compound  symmetry  theory  result
In2GaAlAsP3  Cm, #8  MACE-MPA-0+D3(BJ) (machine-learned potential)  cell volume V 376.8 Å³; number of formula units Z 2; volume per atom 23.55 Å³
LiTi6N8  Fm-3m, #225  DFT (r2SCAN)  unit-cell volume 574.2 Å³; number of formula units Z 4
Mg2Ta2O5  R-3, #148  DFT (r2SCAN)  cell volume (hexagonal axes) 1810 Å³; number of atoms in the cell 162
Ti2VSi3  Amm2, #38  PET-OMat-S (machine-learned potential)  unit cell volume 168.8 Å³; number of formula units Z 2; volume per atom 14.07 Å³
In3GaN3Sb  P3m1, #156  rev-vdW-DF2  cell volume 148.7 Å³; number of atoms in the cell 8; volume per atom 18.58 Å³
CuCNTe  R3m, #160  DFT (PBEsol)  unit cell volume (hexagonal axes) 273.9 Å³; number of formula units Z 3
AgCuF6  R-3, #148  vdW-DF3-opt2  conventional cell volume (hexagonal axes, Z = 3) 314.0 Å³; volume per atom 13.08 Å³
Fe2CoNi3B6  Amm2, #38  SevenNet-l3i5 (machine-learned potential)  cell volume 194.1 Å³; number of formula units Z 2